Simulation summary

In2SbI (space group #186)
functional: PBE+D3(BJ)
remark: without LO-TO splitting
top optical phonon: 181 cm⁻¹